Formula, Space group, Theory, Result
hexagonal PuIr3B2, "P6/mmm, hexagonal", r²SCAN, "sizes of spin moments (with spin-orbit coupling, Pu) 4.72 μB"
rhombohedral HgCd4Te5, "R3m, rhombohedral", HSE06+D3, formation energy -0.4 eV per atom